According to HSE06 with spin–orbit coupling, electrons in LiBaAs (space group P-6m2) has a Seebeck coefficient at 600 K and a carrier concentration of 1e+18 cm⁻³ of -438 μV/K, a Seebeck coefficient at 600 K and a carrier concentration of 1e+19 cm⁻³ of -250 μV/K, a Seebeck coefficient at 600 K and a carrier concentration of 1e+20 cm⁻³ of -133 μV/K and a Seebeck coefficient at 600 K and a carrier concentration of 1e+21 cm⁻³ of -132 μV/K. At the DFT (r2SCAN) level, Mg$_{2}$RhSi (space group #194) shows a lightness (L*) of 79, a colour parameter a* of -4, a CIELAB yellow-blue coordinate b* of 0.00 and a colour coordinate C* (CIELAB) of 4. At the r2SCAN+rVV10 level, Ba$_{3}$Cu$_{2}$Zn$_{2}$As$_{4}$ (space group #164) shows a C$_{11}$ of 118 GPa, a C$_{12}$ of 31.5 GPa, a C$_{13}$ of 33.5 GPa, a C$_{33}$ of 107 GPa, a C$_{44}$ of 31.9 GPa and a C$_{14}$ of -4.9 GPa. At the DFT (r2SCAN) level, LaBeH5 (space group Imm2) shows an E$_{f}$ of -0.4 eV per atom. According to DFT (r2SCAN), KGe(CO3)(PO4) (space group P21) has a C–O nearest-neighbor distance of 1.22 Å, a P–O nearest-neighbor distance of 1.52 Å, a Ge–O nearest-neighbor distance of 1.83 Å and a K–O nearest-neighbor distance of 2.73 Å. At the r2SCAN+rVV10 level, Nd$_{5}$CuBi$_{3}$ (space group #193) shows a 5d-projected local density of states at the Fermi level per eV per neodymium atom of 1.33, a 3d-projected local density of states at the Fermi level per eV per copper atom of 0.077, a 6s-projected local density of states at the Fermi level per eV per bismuth atom of 0.011 and a 6p-projected local density of states at the Fermi level per eV per bismuth atom of 0.096. At the r2SCAN+rVV10 level, Bi2Se2S (space group R-3m) shows a √⟨u²⟩ per Cartesian component for Bi at 0 K of 0.037 Å, a √⟨u²⟩ per Cartesian component for Se at 0 K of 0.045 Å and a √⟨u²⟩ per Cartesian component for S at 0 K of 0.058 Å. At the r2SCAN+rVV10 with HSE06 band edges level, an O dopant on an As site in BeCdSn$_{2}$As$_{4}$ (space group #82) shows an ε(+1/0) − E$_{v}$ of 0.00 eV, an E$_{c}$ − ε(+1/0) of 0.83 eV, an ε(0/-1) − E$_{v}$ of 0.20 eV and an E$_{c}$ − ε(0/-1) of 0.64 eV. According to r2SCAN with spin–orbit coupling, TiFePtGa (space group #216) has a MAE per unit volume of -2.73 MJ/m³ and a magnetic anisotropy energy (MAE) of -0.95 meV per magnetic atom. At the DFT (r2SCAN) level, antiperovskite Sr3SnO (space group Pm-3m) (+0.8% uniaxial strain along [001]) shows a lowest ω$_{opt}$(Γ) (< 0 if imaginary) of 83.56 cm^-1. At the DFT (r2SCAN) level, Tl$_{2}$Ni$_{3}$PdSe$_{6}$ (space group #164) shows an E$_{f}$ of -0.4 eV per atom. At the DFT (r2SCAN) level, BiGaO$_{3}$ (space group #161) shows a frequency of the most intense IR-active phonon of 262 cm^-1, a maximum IR mode intensity of 1890 km/mol, a total IR intensity of 4900 km/mol and a highest polar LO phonon frequency of 616 cm^-1. At the DFT (r2SCAN) level, U$_{4}$PdGa$_{12}$ (space group #229) shows a C$_{11}$ of 176 GPa, a C$_{12}$ of 55.4 GPa and a C$_{44}$ of 75.0 GPa. According to r2SCAN with HSE06 band edges, Y3Si5 on InAlP2(110) (remark: this method failed a lab check: a barrier's change between two contacts on one III–V crystal; this method failed a lab check: a barrier's change between two nitrides or other such compounds on Si or Ge) has an n-SBH of 0.861 eV and a p-SBH of 1.37 eV. At the r2SCAN+rVV10 level, SnSbAsSe (space group R3m) shows a formation energy relative to the convex hull of 124 meV/atom, an E$_{coh}$ per atom of 3.13 eV per atom, a crystal density of 4.62 g cm⁻³ and a ΔE$_{f}$ with SOC of -0.116 eV per atom. According to DFT (r2SCAN), Y$_{3}$Pd$_{12}$Sn (space group #123) has a lightness (L*) of 76, a colour parameter a* of 2, a CIELAB yellow-blue coordinate b* of -6 and a colour coordinate C* (CIELAB) of 6. At the r2SCAN shifted to the HSE06 gap level, YCuSnSeS$_{2}$ (space group #63) shows a long-wavelength index of refraction of 3.02, an optical permittivity ε$_{opt}$ of 9.11, a n at 589 nm of 3.46, a long-wavelength birefringence of 0.280, a birefringence (λ = 589 nm) of 0.432 and a direct-transition absorption onset at α = 1 × 10⁴ cm⁻¹ of 2.33 eV. According to BEEF-vdW against the same mixture relaxed again, Mn2PdBi2 (space group F-43m) (compare: mixture) has a reaction energy for formation from competing phases with the BEEF-vdW functional of 141 meV/atom. According to DFT (r2SCAN), NaGe$_{2}$N$_{3}$ (space group #36) has a mean atoms-in-molecules (AIM) basin volume for Na of 8.2 Å^3, a mean atoms-in-molecules (AIM) basin volume for Ge of 8.8 Å^3 and a mean atoms-in-molecules (AIM) basin volume for N of 15.7 Å^3. At the PBE0 level, haydeeite (Cu$_{3}$Mg(OH)$_{6}$Cl$_{2}$) shows a θ$_{D}$ of 426 K. At the DFT (r2SCAN) level, LaPtZnAl$_{2}$ (space group #129) shows an electronic density of states N(E$_{F}$) with SO coupling of 0.48 per eV per atom and a cohesion energy calculated with SO coupling of 4.40 eV per atom. At the DFT (r2SCAN) level, a pair made of a F dopant on an O site and a Si dopant on a La site in A-lanthanum oxide (remark: some electrons of F_O–Si_La(-5) may be the host's own; F_O–Si_La(-5) may not be converged; the host may rearrange around F_O–Si_La(-5)) shows an ε(0/-5) − E$_{v}$ of 4.02 eV. At the r2SCAN+rVV10 with HSE06 band edges level, a P dopant on a S site in Cs$_{2}$Ba$_{3}$Cu$_{2}$Sb$_{2}$S$_{10}$ (space group #12) (8j, frac. coords. 0.06 0.14 0.74) shows an ε(-2/-3) − E$_{v}$ of 1.74 eV and an E$_{c}$ − ε(-2/-3) of 0.67 eV. According to r2SCAN with HSE06 band edges, an O vacancy in tricadmium silicate (Cd$_{3}$SiO$_{5}$) (space group #129) (2c (0.25, 0.25, 0.89)) (remark: further charges may be stable) has an emission FWHM at 300 K for hole capture in charge state +1 of 0.57 eV.